Simulation summary

compound; space group; case; method; remark; result
Cr1 Cs4 Se4; I-42m; in the unit cell of Cs4CrTe4; MS2; -; net magnetic moment 0.22 μB per atom
TaMn2Ga5; I4/mmm; -; DFT (r2SCAN); -; states at Fermi level with spin-orbit coupling 0.40 per eV per atom
(10-10) hcp osmium surface; -; top layer Os, then Os; DFT (r2SCAN); -; outer atoms move out from slab middle (Os) -0.12 Å
Sr2Cu2HfS5; C2/m; at 300 K; DFT (r2SCAN); -; "frequency below which heat is carried in 100 nm grains (50%) 59 cm-1; frequency below which heat is carried in 100 nm grains (90%) 127 cm-1"
Ge4 Rh6 Zr1; P-6m2; -; DFT (r2SCAN); -; mean interband ε2 from 800 to 2500 nm 36
Ag1 Al2 Mg2; C2/m; -; DFT (r2SCAN); -; "field gradient Vzz (Mg) 0.94 ×10²¹ V/m²; field gradient's asymmetry (Mg) 0.61; quadrupole coupling size (Mg) 4.51 MHz; highest NQR line (Mg) 1.27 MHz; field gradient Vzz (Ag) -5.38 ×10²¹ V/m²; field gradient's asymmetry (Ag) 0.27"
Cl4 F1 H1 La2; C2/m; -; DFT (r2SCAN); doubtful; hole mass (harmonic mean over directions) 4.022 m_e
Gd2S3-type scandium oxide; -; neutral Sc vacancy (V_{Sc}), Wyckoff position 4c at (0.18, 0.25, 0.2), Sc-rich limit; DFT (r2SCAN); -; unrelaxed formation energy 14.49 eV
Mo2 S5 Se3 Ta2; P3m1; Nb substitutional on Ta (Nb_{Ta}) (next to 3 S and 3 Se), 1/6 substitution; r2SCAN+D3(BJ); -; density of states within about 0.4 eV of the Fermi level 0.357 states/eV per atom
S2 Se1 Te1 Zn4; Pm; -2.4% (001) biaxial strain; HISS; -; calculated band gap 1.95 eV
Pt9Si; Cmcm; -; PET-OMat, harmonic, on a structure that the potential relaxed and DFT didn't; -; "lowest optical phonon at Γ (negative if imaginary) by a learned potential 28 cm⁻¹; highest phonon at Γ without the LO shift by a learned potential 365 cm⁻¹; lowest phonon among the waves that double the cell (negative if imaginary) by a learned potential 15 cm⁻¹; most imaginary phonon (negative, or 0 if there is none) by a learned potential 0 cm⁻¹; top of the phonon spectrum by a learned potential 365 cm⁻¹; mean phonon frequency by a learned potential 128 cm⁻¹"
Ba2 Ga6 Ir1 Rh1; C2/m; -; DFT (r2SCAN); -; "states at the Fermi level per eV per atom of its element (Ba 5d) 0.16; states at the Fermi level per eV per atom of its element (Rh 4d) 0.35; states at the Fermi level per eV per atom of its element (Ir 5d) 0.41; states at the Fermi level per eV per atom of its element (Ga 4s) 0.028; states at the Fermi level per eV per atom of its element (Ga 4p) 0.23"